| Crystal | Symmetry | Functional | Polycrystalline P-wave velocity [km/s] | Aggregate shear-wave velocity VS [km/s] | Debye temperature from elastic wave velocities [K] |
|---|---|---|---|---|---|
| cubic Ca₆AlPbO₂ | Fm3̄m, cubic | GGA-PBEsol | 5.130 | 2.963 | 349.6 |
| cubic ZrV₃ | Fm3̄m, cubic | PET-MAD-S 1.6 (machine-learned potential) | 4.536 | 1.325 | 180.2 |
| BaRaCaWO6 | F-43m | PET-MAD-S 1.6 (machine-learned potential) | 4.880 | 2.682 | 359.4 |
| GaAl4PAs4 | Imm2 | GGA-PBEsol | 5.853 | 3.312 | 389.7 |
| cubic Cs₄MoS₄ | P4̄3m, cubic | MACE-MPA-0 (machine-learned potential) | 2.607 | 1.525 | 147.2 |
| PdPt5Sn2 | I4/mmm | GGA-PBEsol | 4.318 | 2.057 | 273.4 |
| Ag7P | Fm-3m | GFN1-xTB (tight binding) | 4.149 | 1.614 | 207.2 |